Computed values

compound  space group  functional  result
orthorhombic Sc3Ru2Ge3  Cmcm, orthorhombic  DFT (r2SCAN)  ΔE_hull 48 meV atom⁻¹; cohesive energy 5.35 eV per atom; density of states at the Fermi level 0.37 per eV per atom; unrenormalised electronic heat capacity coefficient 7.04 mJ/(mol K²); ρ_calc 6.52 g cm⁻³
orthorhombic BaCaPdSi3  Fmmm, orthorhombic  DFT (r2SCAN)  ΔE_hull 50 meV atom⁻¹; cohesive energy 4.34 eV per atom; density of states at the Fermi level 0.45 per eV per atom; unrenormalised electronic heat capacity coefficient 6.42 mJ/(mol K²); ρ_calc 4.36 g cm⁻³
La4As3Se  I4/mmm  r2SCAN+rVV10  ΔE_hull 1 meV atom⁻¹; cohesive energy 5.59 eV per atom; density of states at the Fermi level 0.25 per eV per atom; unrenormalised electronic heat capacity coefficient 4.80 mJ/(mol K²); ρ_calc 6.14 g cm⁻³
hexagonal Tb6FeSb2  P-62m, hexagonal  r2SCAN+rVV10  ΔE_hull 26 meV atom⁻¹; density of states at the Fermi level 0.74 per eV per atom; unrenormalised electronic heat capacity coefficient 15.66 mJ/(mol K²); ρ_calc 8.57 g cm⁻³; net magnetic moment excluding 4f moments 0.50 μB per formula unit; spin-orbit-corrected formation energy per atom -0.654 eV per atom
tetragonal LaZn9Al2  I41/amd, tetragonal  DFT (r2SCAN)  ΔE_hull 30 meV atom⁻¹; cohesive energy 2.26 eV per atom; density of states at the Fermi level 0.21 per eV per atom; unrenormalised electronic heat capacity coefficient 6.0 mJ/(mol K²); ρ_calc 6.67 g cm⁻³
trigonal V2Mo3Cr4  P-3m1, trigonal  DFT (r2SCAN)  ΔE_hull 134 meV atom⁻¹; cohesive energy 4.41 eV per atom; density of states at the Fermi level 0.53 per eV per atom; unrenormalised electronic heat capacity coefficient 11.25 mJ/(mol K²); ρ_calc 8.12 g cm⁻³
orthorhombic TaMoB4  Immm, orthorhombic  DFT (r2SCAN)  ΔE_hull 120 meV atom⁻¹; cohesive energy 6.88 eV per atom; density of states at the Fermi level 0.33 per eV per atom; unrenormalised electronic heat capacity coefficient 4.68 mJ/(mol K²); ρ_calc 9.93 g cm⁻³; spin-orbit-corrected formation energy per atom -0.483 eV per atom
tetragonal Sr2Pd4P3  I-4m2, tetragonal  DFT (r2SCAN)  ΔE_hull 0.0 meV atom⁻¹; cohesive energy 4.32 eV per atom; density of states at the Fermi level 0.35 per eV per atom; unrenormalised electronic heat capacity coefficient 7.38 mJ/(mol K²); ρ_calc 6.72 g cm⁻³
triclinic Cu2Fe3Ti(PO4)6  P1, triclinic  r2SCAN+U  ΔE_hull 48 meV atom⁻¹; density of states at the Fermi level 0.22 per eV per atom; unrenormalised electronic heat capacity coefficient 18.7 mJ/(mol K²); ρ_calc 3.52 g cm⁻³
MnAs2  Pnnm  DFT (r2SCAN)  ΔE_hull 21 meV atom⁻¹; cohesive energy 3.27 eV per atom; density of states at the Fermi level 0.31 per eV per atom; unrenormalised electronic heat capacity coefficient 2.19 mJ/(mol K²); ρ_calc 6.13 g cm⁻³
hexagonal Nb2Fe3Cu  P63/mmc, hexagonal  DFT (r2SCAN)  ΔE_hull 19 meV atom⁻¹; cohesive energy 5.13 eV per atom; density of states at the Fermi level 0.83 per eV per atom; unrenormalised electronic heat capacity coefficient 11.82 mJ/(mol K²); ρ_calc 8.56 g cm⁻³
cubic ScMgPt2  Fm-3m, cubic  DFT (r2SCAN)  ΔE_hull 13 meV atom⁻¹; cohesive energy 5.40 eV per atom; density of states at the Fermi level 0.48 per eV per atom; unrenormalised electronic heat capacity coefficient 4.52 mJ/(mol K²); ρ_calc 11.45 g cm⁻³; spin-orbit-corrected formation energy per atom -1.093 eV per atom